Calculated properties

Q: What does r²SCAN give for RbKTl2Ag4Te4 (C2/m) (remark: without LO-TO splitting)?
A: The top optical phonon is 145 cm-1.

Task: estimate the r²SCAN result for MnPd₄PtP (P4/mmm).
Answer: permittivity at 633 nm (ε1) -1.5 and permittivity at 633 nm (ε2) 29

Q: What does r²SCAN give for NaCa₂Ga₂N₂F (Cmcm)?
A: The energy of formation is -1.2 eV/atom.

Task: estimate the r²SCAN result for Sr₂Pt₄As₃ (I4̄m2).
Answer: mean Bader basin volume (Sr) 17.4 Å³, mean Bader basin volume (Pt) 24.2 Å³ and mean Bader basin volume (As) 18.2 Å³

Q: What does MACE-MPA-0 (machine-learned potential) give for Ta₆BSi₂ (P6̄2m)?
A: The energy of formation is -0.5 eV/atom.

Task: estimate the rVV10 result for InGeCrF₆ (P3) (-0.75% uniaxial strain along [11-20]).
Answer: lowest optical phonon at the zone centre (negative if imaginary) 53.82 cm⁻¹

Q: What does r²SCAN give for the TmOsB₄ (100) surface (Pbam) (terminated by B (out of TmOsB) over B, TmOs (out of TmOsB) and B)?
A: The surface energy is 3.1 J/m2.

Q: What does PBEsol+U give for Ba2CrSbO6 (Fm-3m)?
A: The largest spin moment on one atom is 2.861 μB.